DFT results

formula, space group, theory, constant-volume heat capacity at 50 K [J/(mol K)], constant-volume heat capacity at 100 K [J/(mol K)], constant-volume heat capacity at 200 K [J/(mol K)], constant-volume heat capacity at 298 K [J/(mol K)], constant-volume heat capacity at 600 K [J/(mol K)], constant-volume heat capacity at 1000 K [J/(mol K)]
CoCuF₇, "Imma, #74", r2SCAN+U, 32.4, 83.7, 150.3, 181.8, 211.5, 219.6
BiO₄Y, "P2/c, #13", r²SCAN, 20.4, 52.2, 96.6, 118.8, 140.4, 146.4
alpha-Na₂S₂, "P6̄2m, #189", r²SCAN, 28.0, 62.8, 86.0, 92.8, 98.0, 99.2
Ca₄CeN₄, "C2/m, #12", r²SCAN, 27.9, 90.9, 165.6, 193.5, 216.0, 221.4
Ag₂AlCr₂S₆, "C2/m, #12", r²SCAN, 60, 130, 213, 243, 266, 272
Ge₂Ir₂Pr, "P4/nmm, #129", r²SCAN, 45.0, 86.5, 112.5, 119.0, 123.0, 124.0
H₂KPS₂, "C2/c, #15", r²SCAN, 43.8, 67.2, 85.8, 99.6, 121.8, 134.4
F₄OV₂, "C2/c, #15", r2SCAN+U, 16.1, 56.0, 114.8, 141.4, 165.2, 170.8
GaVF6, R-3, r2SCAN+U, 21.6, 69.6, 133.6, 162.4, 188.8, 195.2
β-LaS₂, -, r²SCAN, 18.9, 43.8, 63.3, 69.0, 73.2, 74.4
AgAlGeSe₄, "I4̄, #82", r2SCAN+rVV10, 63.7, 111.3, 149.8, 162.4, 171.5, 173.6
As₂Ba₂CoO₈, "P1̄, #2", r2SCAN+U, 64, 133, 209, 250, 299, 315
Rh₂Si₂Y, "I4/mmm, #139", r²SCAN, 21.0, 59.0, 97.5, 110.5, 121.0, 123.5
Cl₄LuNa, "Pbcn, #60", r2SCAN+rVV10, 54.6, 100.2, 133.2, 141.6, 147.6, 148.8
Se₄Sn₃Sr, "Pm, #6", r2SCAN+rVV10, 100.8, 160.8, 188.0, 194.4, 198.4, 199.2
Cs₂FeO₄, "Pnma, #62", r2SCAN+U, 65.1, 96.6, 125.3, 141.4, 162.4, 170.1
F₆IrMg, "R3̄, #148", r²SCAN, 28.8, 75.2, 135.2, 163.2, 188.8, 195.2
Gd₂O₇Si₂, "P4₁2₁2, #92", r²SCAN, 29, 79, 148, 190, 244, 262
AgIn₃Sb₂Te₂, "P4̄m2, #115", r2SCAN+rVV10, 99.2, 157.6, 187.2, 193.6, 198.4, 199.2
In2SnS, I-42d, r2SCAN+rVV10, 41.2, 70.8, 90.4, 95.2, 98.8, 99.2
Rh₂Te₄Zn, "Fd3̄m, #227", r2SCAN+rVV10, 57.4, 121.1, 158.2, 166.6, 172.9, 173.6
MgP₂, "Pna2₁, #33", r²SCAN, 11.4, 29.7, 53.7, 63.6, 71.7, 73.8
ClCrO₃Rb, "P2₁/c, #14", r²SCAN, 52.8, 79.2, 105.0, 118.2, 137.4, 144.6
GaGeMoO₆, "P4₂nm, #102", r2SCAN+U, 12.6, 50.4, 119.7, 160.2, 204.3, 216.9